Computed values

Compound  Symmetry  Case  Functional  Remark  Result
Zn4P6N12S  I-43m  N on S's site, in equilibrium with the phases into which the crystal would decompose  r2SCAN with HSE06 band edges  -  formation energy with Fermi level at valence band top (charge 0) 3.60 eV; formation energy with Fermi level at valence band top (charge -1) 4.95 eV
NiCoF4  Cmmm  at 600 K  r2SCAN+U  -  lattice thermal conductivity 5.8 W/(m K); isotopically pure lattice thermal conductivity 5.8 W/(m K); lattice thermal conductivity in 100 nm grains 4.9 W/(m K); lattice thermal diffusivity 1.7 mm²/s; isochoric heat capacity 3.47 MJ/(m³ K); heat capacity weighted anharmonic linewidth percent of frequency 4.4
olivine-type Ca2SiSe4  -  Li_Ca defect, Wyckoff position 4c at (0.23, 0.25, 0.48), growth conditions giving the defect its lowest formation energy  r2SCAN+rVV10 with HSE06 band edges  further charges may be stable  formation energy with Fermi level at valence band top (charge +1) 1.43 eV; formation energy with Fermi level at valence band top (charge 0) 0.83 eV; formation energy with Fermi level at valence band top (charge -1) 1.65 eV
LuCuS2  P3m1  -  r2SCAN meta-GGA  -  electron Frohlich coupling 1.08; electron polaron binding 36 meV; electron polaron mass 0.92 m_e; hole Frohlich coupling 0.923; hole polaron binding 31 meV; hole polaron mass 0.76 m_e
MgGaF5  P-1  (001) facet  r2SCAN meta-GGA  may be polar  surface energy 1.03 J/m²
K2MgH4  I4/mmm  Ba_K defect, in equilibrium with the competing phases the host would decompose into  r2SCAN with HSE06 band edges  -  formation energy with Fermi level in mid gap -0.48 eV
Mg2NiF6  P42/mnm  300 K  r2SCAN+U  -  median free path (heat carriers) 25 nm; median speed (heat carriers) 3.5 km/s; median lifetime (heat carriers) 6.6 ps
dmitryivanovite (CaAl2O4)  -  Mg_Al defect, atomic position 4e: 0.3, 0.1, 0.89  HSE06 hybrid DFT  -  transition level above valence band (+1/0) 1.19 eV; transition level below conduction band (+1/0) 5.07 eV; transition level above valence band (0/-1) 1.48 eV; transition level below conduction band (0/-1) 4.78 eV
RbTbSeS  R3m  -  r2SCAN+rVV10 shifted to the HSE06 gap  -  refractive index at 589 nm (across c) 2.38; refractive index at 589 nm (along c) 2.25
Zr2Rh4In3  C2/m  -  r2SCAN meta-GGA  -  field gradient Vzz (Zr) 5.85 ×10²¹ V/m²; field gradient's asymmetry (Zr) 0.19; quadrupole coupling size (Zr) 24.9 MHz; highest NQR line (Zr) 7.41 MHz
BaIr2In9  P6/mmm  (10-10) facet, outermost layer a half-occupied layer of BaIn, subsurface 2 In  r2SCAN meta-GGA  -  outer atoms move out from slab middle (In) -0.04 Å; outer atoms move out from slab middle (Ba) -0.59 Å
Nd(SO4)(OH)  P21/c  O_i defect  r2SCAN with HSE06 band edges  4f levels left out  transition level above valence band (-1/-2) 3.51 eV; transition level below conduction band (-1/-2) 3.87 eV
Zr2TiNi2Pd2As4  Pm  electrons as charge carriers  r2SCAN + spin-orbit coupling  The undoped crystal's own electrons and holes change the coefficient by 10 μV/K or more up to 10²¹ per cm³ at 300 K, up to 10²¹ at 600 K and up to 10²¹ at 900 K, and the second set's often at heavier doping and lower temperature too. Those values hang on the overlap, and on giving electrons and holes the same relaxation time. r2SCAN can close a real gap. HSE06 gives these bands no gap  Seebeck coefficient at 300 K (doping 1e+18 per cm³) -1 μV/K; Seebeck coefficient at 300 K (doping 1e+19 per cm³) -2 μV/K; Seebeck coefficient at 300 K (doping 1e+20 per cm³) -11 μV/K; Seebeck coefficient at 300 K (doping 1e+21 per cm³) -59 μV/K
Cu2SiTe3  Cc  -  r2SCAN's bands fitted to HSE06's (with spin-orbit coupling)  -  band gap of the bands used, in HSE06 with spin-orbit coupling 0.83 eV
VPt2Ag  P4/mmm  -  r2SCAN meta-GGA  -  permittivity at 633 nm (ε1) -2.9; permittivity at 633 nm (ε2) 30
CaMgSn  Pnma  -  r2SCAN meta-GGA  -  resistivity times mean free path along worst axis 904 ×10⁻¹⁶ Ω m²